NaRh2As2 [Pnma] by r2SCAN+rVV10 → volume of the unit cell 392.6 Å³, number of atoms in the cell 20, volume per atom 19.63 Å³